DFT results

Within mTASK, Ir2TeSeF2 in P3m1 (1 + 1 superlattice) is found to have an electron effective mass m* of 1.15 m_e.
Within r2SCAN+rVV10, TaZrCrMo3 in R3m, rhombohedral is found to have a volume per atom of 16.7 Å^3/atom.
Within r2SCAN, Sc2PtGa3 in Pmm2, orthorhombic is found to have a bare plasma frequency ω_pl of 4.45 eV, a √⟨v_F²⟩ of 5.30 ×10⁵ m/s, a ρ_0λ product of 14.2 ×10⁻¹⁶ Ω m², a lowest Drude plasma frequency of 2.74 eV, a maximum plasma frequency of 6.03 eV and a best-axis ρλ of 8.19 ×10⁻¹⁶ Ω m².
Within r2SCAN, ordered ZnS0.25Se0.75 in Amm2, orthorhombic is found to have a distance from sulfur to the furthest atom in its first coordination sphere of 2.378 Å.
TaVGa2 in Amm2, orthorhombic was studied in MS-PBEl, where its density of electronic states g(E) within roughly 0.2 eV on either side of the Fermi level equals 0.328 states/eV per atom and its average Fermi velocity equals 3.609 10⁵ m/s.
Within r2SCAN+U ΔSCF, scaled to measurement, Cs4Na2La2H3F9 in Pm-3m, cubic is found to have an estimated position of the lowest-energy 4f–5d absorption of trivalent cerium of 2.18 eV.
Mg3Be4P4S in R-3m, rhombohedral was studied in r2SCAN+rVV10, where its volume per atom equals 14.7 Å^3/atom.
Within r2SCAN, Pt3Cu3In2 in Pmmm, orthorhombic is found to have a shear elastic modulus of 61.6 GPa, a Young modulus of 165 GPa, a Poisson's ratio σ of 0.34, a ρ_calc of 13.9 g/cm^3, a modulus of hydrostatic compression of 173 GPa and a universal anisotropy index A^U of 0.41.
Within r2SCAN, TiNbMo in I4mm, tetragonal is found to have a principal component of the electric field gradient at the titanium site of -0.44 ×10²¹ V/m², a η_Q(Ti) of 0.00, a magnitude of the Ti quadrupole coupling constant of 2.65 MHz, a highest ν_NQR(Ti) of 0.569 MHz, a principal component of the electric field gradient at the niobium site of -1.04 ×10²¹ V/m² and a η_Q(Nb) of 0.00.
ordered K2CdSn0.5Ge0.5 in Amm2, orthorhombic was studied in r2SCAN, where its m_e*[100] equals 0.28 m_e, its electron effective mass along the b axis equals 0.66 m_e and its electron m* (∥ c) equals 1.8 m_e.
Within r2SCAN, Sc3PtGa2Al3 in P-62m is found to have a ΔH_f of -0.93 eV/atom.
Within r2SCAN+rVV10, melt-quenched amorphous Ge0.44Se0.35As0.21 (remark: a learned potential made the glass; its conductivities tend to be high) is found to have a Cahill-Watson-Pohl minimum thermal conductivity at T = 300 K of 0.40 W/mK, a high-temperature minimum thermal conductivity (Cahill model) of 0.41 W/mK, a longitudinal acoustic (LA) sound velocity v_LA of 3.05 km/s and a transverse sound velocity of 1.69 km/s.
Within r2SCAN, Ta4Co2N in Fd-3m, cubic is found to have a volume per atom of 13.8 Å^3/atom.
Within r2SCAN+U, Li3Fe2(PO4)3 in R-3, rhombohedral (at 300 K) is found to have a lattice thermal conductivity κ_L in the a direction of 2.9 W/mK, a phonon thermal conductivity along b of 2.9 W/mK and a phonon thermal conductivity parallel to c of 2.9 W/mK.
Hf3NiIr2Cu3Al3 in Imm2, orthorhombic was studied in r2SCAN, where its density of electronic states g(E) within roughly 0.4 eV on either side of the Fermi level equals 0.475 states/eV per atom, its max. Γ phonon freq. (computed cell) equals 307.5 cm⁻¹ and its mixing energy relative to HfIrCuAl and HfNiCuAl in the F-43m structure equals 2.935 meV per atom.
Within r2SCAN+rVV10, Y2InSe in R-3m, rhombohedral is found to have a principal component of the electric field gradient at the yttrium site of 0.90 ×10²¹ V/m², a η_Q(Y) of 0.00, a principal component of the electric field gradient at the indium site of -22.9 ×10²¹ V/m², a η_Q(In) of 0.00, a magnitude of the In quadrupole coupling constant of 428 MHz and a highest ν_NQR(In) of 71.3 MHz.
Within r2SCAN, Y4AuSe3 in Cmmm, orthorhombic is found to have a density of states at the Fermi energy including spin-orbit interaction of 0.52 per eV per atom.
Within r2SCAN, MgGaSn in P-1, triclinic is found to have a real part ε_1 of the complex permittivity for 633 nm light of -20 and an imaginary part of the dielectric function at 633 nm of 25.
A randomly substituted solid solution of Ir0.75Rh0.25Si in Pnma, orthorhombic was studied in r2SCAN, where its enthalpy of mixing equals -6.0 meV per atom, its symmetric Margules parameter W equals -0.064 eV per shared site, its ρ_calc equals 11.75 g/cm^3 and its deviation from Vegard's law, (V − V_Vegard)/V_Vegard equals -0.1 %.
CsRbPbCl4 in I4mm, tetragonal was studied in r2SCAN+rVV10, where its E above hull equals 57 meV per atom, its cohesive energy per atom equals 3.33 eV/atom, its ρ_calc equals 3.59 g/cm^3 and its SOC-corrected formation energy equals -1.869 eV/atom.
Within r2SCAN, a dilute As solute in W2C in Pbcn (remark: it replaces W) is found to have an enthalpy of dissolution per solute atom at saturation of 3.91 eV and a ΔV of 3.8 Å³ per solute atom.
In4AsP3 in P-43m was studied in r2SCAN+rVV10, where its bulk/shear modulus ratio equals 2.09, its longitudinal sound velocity equals 4.72 km/s, its shear-wave speed c_s equals 2.55 km/s, its mean acoustic wave velocity equals 2.85 km/s, its Debye temperature equals 286 K and its κ_min equals 0.62 W/mK.
CsSb(SO4)F2 in Pna21, orthorhombic was studied in r2SCAN, where its principal component of the electric field gradient at the cesium site equals 3.63 ×10²¹ V/m², its η_Q(Cs) equals 0.43, its magnitude of the Cs quadrupole coupling constant equals 0.301 MHz, its highest ν_NQR(Cs) equals 0.063 MHz, its principal component of the electric field gradient at the antimony site equals -38.2 ×10²¹ V/m² and its η_Q(Sb) equals 0.24.
ordered Ga0.8Al0.2Sb in R3m, rhombohedral was studied in r2SCAN+rVV10, where its pressure derivative of the band gap equals 112 meV/GPa, its theoretical slope of E_g versus the natural logarithm of volume equals -6.29 eV, its theoretical volume deformation potential of the minimum direct band gap equals -6.29 eV and its modulus of hydrostatic compression equals 56.2 GPa.